Calculated properties

HSE06 hybrid DFT run on rhombohedral CaYAsSe [R3m, no. 160] finished: calculated Eg = 1.07 eV
r2SCAN meta-GGA run on orthorhombic La4P3O4 [Amm2, no. 38] finished: plasma energy ħω_p = 1.57 eV, rms band velocity at the Fermi level = 5.34 ×10⁵ m/s, λ × ρ0 = 106 ×10⁻¹⁶ Ω m², lowest free-carrier plasma energy = 0.21 eV, plasma frequency along the direction where it is highest = 2.69 eV, resistivity × MFP along the best axis = 36.2 ×10⁻¹⁶ Ω m²
r2SCAN meta-GGA run on tetragonal Sc2MgZrC [P4/mmm, no. 123] finished: Re(ε) at 633 nm = 7.8, imaginary part of the relative permittivity at 633 nm = 16
r2SCAN+rVV10 run on P-6m2 MoP(10-11) on P-3m1 La2O3(01-11) finished: minimum distance across the interface d_min = 2.02 Å, dipole potential step across the interface = 1.94 eV